Calculated properties

LaAu2As2 in Cmcm, #63 / r2SCAN meta-GGA / real relative permittivity (n² − k²) at 633 nm: 2.3 / imaginary part of the relative permittivity at 633 nm: 20